Calculated properties

## Ag2Br8Pt in C2/m
r2SCAN + SOC results
spin-orbit-induced spin splitting in the valence band: 0.00 meV
valence-band spin-splitting strength α_v: 0.00 eV Å
spin splitting of the conduction band: 0.00 meV
spin-splitting coefficient α for conduction electrons: 0.00 eV Å

## Li5P3Si in Cc
r2SCAN + SOC results
spin-orbit-induced spin splitting in the valence band: 1 meV
spin splitting of the conduction band: 1 meV

## C4H6N4O2 in Cmcm
r2SCAN + SOC results
spin-orbit-induced spin splitting in the valence band: 0.00 meV
valence-band spin-splitting strength α_v: 0.00 eV Å
spin splitting of the conduction band: 0.00 meV
spin-splitting coefficient α for conduction electrons: 0.00 eV Å

## Cl7RbSb2 in P-1
r2SCAN + SOC results
spin-orbit-induced spin splitting in the valence band: 0.00 meV
valence-band spin-splitting strength α_v: 0.00 eV Å
spin splitting of the conduction band: 0.00 meV
spin-splitting coefficient α for conduction electrons: 0.00 eV Å

## NbO8RbV2 in Pnma
r2SCAN + SOC results
spin-orbit-induced spin splitting in the valence band: 0.00 meV
valence-band spin-splitting strength α_v: 0.00 eV Å
spin splitting of the conduction band: 0.00 meV
spin-splitting coefficient α for conduction electrons: 0.00 eV Å

## GeK2S4Zn in I-4
r2SCAN + SOC results
spin-orbit-induced spin splitting in the valence band: 0.00 meV
valence-band spin-splitting strength α_v: 0.05 eV Å
spin splitting of the conduction band: 0.00 meV

## CCuLiO3 in Ibca
r2SCAN + SOC results
spin-orbit-induced spin splitting in the valence band: 0.00 meV
valence-band spin-splitting strength α_v: 0.00 eV Å
spin splitting of the conduction band: 0.00 meV
spin-splitting coefficient α for conduction electrons: 0.00 eV Å

## Cl2O3SiSr2 in I4/m
r2SCAN + SOC results
spin-orbit-induced spin splitting in the valence band: 0.00 meV
valence-band spin-splitting strength α_v: 0.00 eV Å
spin splitting of the conduction band: 0.00 meV
spin-splitting coefficient α for conduction electrons: 0.00 eV Å

## Ba2CeF8 in C2/m
r2SCAN + SOC results
spin-orbit-induced spin splitting in the valence band: 0.00 meV
valence-band spin-splitting strength α_v: 0.00 eV Å
spin splitting of the conduction band: 0.00 meV
spin-splitting coefficient α for conduction electrons: 0.00 eV Å

## KZnBr3·2H2O in P21/c
r2SCAN + SOC results
spin-orbit-induced spin splitting in the valence band: 0.00 meV
valence-band spin-splitting strength α_v: 0.00 eV Å
spin splitting of the conduction band: 0.00 meV
spin-splitting coefficient α for conduction electrons: 0.00 eV Å

## Cu2GeS2Se2Zn in Fmm2
r2SCAN + SOC results
spin-orbit-induced spin splitting in the valence band: 3 meV
valence-band spin-splitting strength α_v: 0.09 eV Å
spin splitting of the conduction band: 9 meV
spin-splitting coefficient α for conduction electrons: 0.55 eV Å

## ordered Hg0.8Cd0.2F2 in I4/m
r2SCAN + SOC results
spin-orbit-induced spin splitting in the valence band: 0.00 meV
valence-band spin-splitting strength α_v: 0.00 eV Å
spin splitting of the conduction band: 0.00 meV
spin-splitting coefficient α for conduction electrons: 0.00 eV Å

## CsLiBaF4 in Cmcm
r2SCAN + SOC results
spin-orbit-induced spin splitting in the valence band: 0.00 meV
valence-band spin-splitting strength α_v: 0.00 eV Å
spin splitting of the conduction band: 0.00 meV
spin-splitting coefficient α for conduction electrons: 0.00 eV Å

## C10H9BrO3 in P21
r2SCAN + SOC results
spin-orbit-induced spin splitting in the valence band: 0.00 meV
spin splitting of the conduction band: 0.00 meV

## Cs2PbBr2Cl4 in I4/mmm
r2SCAN + SOC results
spin-orbit-induced spin splitting in the valence band: 0.00 meV
valence-band spin-splitting strength α_v: 0.00 eV Å
spin splitting of the conduction band: 0.00 meV
spin-splitting coefficient α for conduction electrons: 0.00 eV Å

## Cl5Na2Sc in Cmcm
r2SCAN + SOC results
spin-orbit-induced spin splitting in the valence band: 0.00 meV
valence-band spin-splitting strength α_v: 0.00 eV Å
spin splitting of the conduction band: 0.00 meV
spin-splitting coefficient α for conduction electrons: 0.00 eV Å